Compound & Symmetry & Case & Theory & Remark & Result & observed \\
\hline
TiTa$_{3}$O$_{6}$ & R$\bar{3}$, rhombohedral & - & r²SCAN+U & - & bulk modulus 171 GPa & - \\
Ti2MnFe & P4/mmm & (110) surface, 6.2 Å film & DFT (PBEsol) & - & work function 4.61 eV & - \\
Tl(NO3)2 & P1 & - & r2SCAN meta-GGA & - & hole mass (at 23° from a) 4.4 m_e; hole mass (at 10° from [1−11]) 9.5 m_e; hole mass (at 11° from [1−1−1]) 37 m_e & - \\
dibismuth tritelluride & C2/m, monoclinic & $\mathrm{Bi_{i}}$ center & HSE06 hybrid DFT & further charges may be stable; From another starting structure this defect rearranged the whole cell, so a lower form exists, its energies are upper limits, and its levels may be wrong & transition level above valence band (+3/+1) 0.45 eV; transition level below conduction band (+3/+1) 0.09 eV; transition level above valence band (+1/0) 0.54 eV; transition level below conduction band (+1/0) 0.00 eV & - \\
Rb$_{2}$Bi$_{2}$(SeO$_{3}$)$_{3}$F$_{2}$ & Cm, monoclinic & - & r2SCAN meta-GGA & - & electron density of states mass 0.62 m_e; effective density of conduction states at 300 K 1.2e+19 per cm³; distance to the next conduction band 0.37 eV; hole mass 3.4 m_e; hole density of states mass 4.4 m_e; effective density of valence states at 300 K 2.3e+20 per cm³ & - \\
Sn$_{6}$Te$_{3}$Se$_{2}$S & C2/m, monoclinic & - & HSE06 hybrid DFT & - & calculated band gap with spin-orbit coupling 0.08 eV & - \\
CaBi2O6 & P-31m & at 300 K & r2SCAN meta-GGA & - & frequency below which heat is carried (50%) 64 cm-1; frequency below which heat is carried (90%) 183 cm-1 & - \\
ZrCuSiP & P4/nmm, tetragonal & - & r2SCAN meta-GGA & - & unscreened plasma energy of free electrons 3.26 eV; least unscreened plasma energy over polarisations 2.20 eV; lowest plasmon 18.91 eV; sunlight absorbed by an opaque piece 49 %; daylight through a 10 nm film 24 %; width of hyperbolic range 0.00 eV & - \\
CaPdF$_{6}$ & P$\bar{3}$1c, trigonal & - & r2SCAN meta-GGA & - & energy above hull 0.0 meV/atom; cohesive energy 3.96 eV/atom; density 3.84 g/cm³ & CaPdF6 (LiSbF6 type, R-3): density 3.81 g/cm³ (X-ray) \\
SiO$_{2}$(001) (I$\bar{4}$2d)/ScAlN$_{2}$(010) [wurtzite (10-10)] & - & - & r²SCAN+rVV10 with HSE06 band edges & - & valence offset (film less substrate) -3.14 eV; conduction offset (film less substrate) 0.48 eV & - \\
Ag$_{6}$CuSe$_{4}$ & I$\bar{4}$2m, tetragonal & - & r2SCAN meta-GGA & - & mean interband ε2 from 800 to 2500 nm 5.7 & - \\
PbMnF6 & R-3 & - & BEEF-vdW & - & largest spin moment on one atom 2.718 μB & - \\